B2Co2Gd (space group I4/mmm) was studied in DFT (r2SCAN), where its log moment slope with log volume equals 0.08 and its hydrostatic bulk modulus equals 146 GPa.
Within DFT (r2SCAN), BaO8Ru2 (space group C2/m) is found to have a log moment slope with log volume of 0.02 and a hydrostatic bulk modulus of 28.8 GPa.
Within r2SCAN+U, Ni2O6SbY (space group R3) is found to have a log moment slope with log volume of 0.10 and a hydrostatic bulk modulus of 170 GPa.
Ru3Si2V (space group P4/mmm) was studied in DFT (r2SCAN), where its log moment slope with log volume equals 2.31 and its hydrostatic bulk modulus equals 271 GPa.
Within DFT (r2SCAN), AgIrMnO6 (space group P-31c) is found to have a log moment slope with log volume of 0.52 and a hydrostatic bulk modulus of 91.3 GPa.
As2MnTi (space group P-3m1) was studied in DFT (r2SCAN), where its log moment slope with log volume equals 0.72 and its hydrostatic bulk modulus equals 89.2 GPa.
Al2CrFe (space group Fm-3m) was studied in DFT (r2SCAN), where its log moment slope with log volume equals 1.32 and its hydrostatic bulk modulus equals 126 GPa.
Within DFT (r2SCAN), Cr3S2Te2 (space group C2/m) is found to have a log moment slope with log volume of 0.38 and a hydrostatic bulk modulus of 61.9 GPa.
Within r2SCAN+U, CuLa4Mn3O12 (space group P-1) is found to have a log moment slope with log volume of 0.44 and a hydrostatic bulk modulus of 163 GPa.
YMn6Si6 (space group P6/mmm) was studied in DFT (r2SCAN), where its log moment slope with log volume equals 1.06 and its hydrostatic bulk modulus equals 155 GPa.
Fe3Ni4V2 (space group C2/m) was studied in DFT (r2SCAN), where its log moment slope with log volume equals 1.33 and its hydrostatic bulk modulus equals 181 GPa.
Ca2AlRhO6 (space group C2/m) was studied in DFT (r2SCAN), where its log moment slope with log volume equals 0.05 and its hydrostatic bulk modulus equals 187 GPa.
Ca6N2P (space group C2/m) was studied in DFT (r2SCAN), where its log moment slope with log volume equals -0.02 and its hydrostatic bulk modulus equals 46.2 GPa.
Within DFT (r2SCAN), AlCMnV (space group P-3m1) is found to have a log moment slope with log volume of 0.76.
Within DFT (r2SCAN), InMg3Y2 (space group Fmmm) is found to have a log moment slope with log volume of 0.53 and a hydrostatic bulk modulus of 48.1 GPa.
Within r2SCAN+U, BiMnIrO6 (space group P42nm) is found to have a log moment slope with log volume of 1.09 and a hydrostatic bulk modulus of 150 GPa.
Ti5In2Sn (space group I4/mmm) was studied in DFT (r2SCAN), where its log moment slope with log volume equals 3.42 and its hydrostatic bulk modulus equals 105 GPa.
Within DFT (r2SCAN), Mn6Ti5W (space group Cmmm) is found to have a log moment slope with log volume of 5.37 and a hydrostatic bulk modulus of 158 GPa.
Within DFT (r2SCAN), Al3Fe2La3 (space group C2/m) is found to have a log moment slope with log volume of 0.99 and a hydrostatic bulk modulus of 52.1 GPa.
B2Ce4N5 (space group C2/m) was studied in DFT (r2SCAN), where its log moment slope with log volume equals 1.96 and its hydrostatic bulk modulus equals 135 GPa.
MoCr2Ga (space group Ama2) was studied in DFT (r2SCAN), where its log moment slope with log volume equals 3.16 and its hydrostatic bulk modulus equals 130 GPa.
Within DFT (r2SCAN), AgEuO4Ti (space group Pbcm) is found to have a log moment slope with log volume of 0.07 and a hydrostatic bulk modulus of 111 GPa.
BaIrNiSr (space group R3m) was studied in r2SCAN+rVV10, where its log moment slope with log volume equals -4.93 and its hydrostatic bulk modulus equals 20.4 GPa.
Within DFT (r2SCAN), MnNi5Zn2 (space group I4/mmm) is found to have a log moment slope with log volume of 0.69 and a hydrostatic bulk modulus of 174 GPa.
Within DFT (r2SCAN), BiSbSc2Ti2 (space group I4mm) is found to have a log moment slope with log volume of 2.73 and a hydrostatic bulk modulus of 76.3 GPa.
Ca2Ni4Ga3Ge (space group P-4m2) was studied in DFT (r2SCAN), where its log moment slope with log volume equals 1.92 and its hydrostatic bulk modulus equals 97.9 GPa.
MnCu3Zn12 (space group P4/mmm) was studied in DFT (r2SCAN), where its log moment slope with log volume equals 0.84 and its hydrostatic bulk modulus equals 110 GPa.
COZr4 (space group P2/m) was studied in DFT (r2SCAN), where its log moment slope with log volume equals -1.53 and its hydrostatic bulk modulus equals 149 GPa.
As4CaFe6 (space group P-6m2) was studied in DFT (r2SCAN), where its log moment slope with log volume equals 0.95 and its hydrostatic bulk modulus equals 80.9 GPa.
Al2CoFeIr2Ti2 (space group P-4m2) was studied in DFT (r2SCAN), where its log moment slope with log volume equals 1.23 and its hydrostatic bulk modulus equals 219 GPa.
Within DFT (r2SCAN), Ba3Sr2 (space group R-3m) is found to have a log moment slope with log volume of 0.37 and a hydrostatic bulk modulus of 9.2 GPa.
SeTe3V2 (space group Pm) was studied in r2SCAN+rVV10, where its log moment slope with log volume equals 0.63 and its hydrostatic bulk modulus equals 34.8 GPa.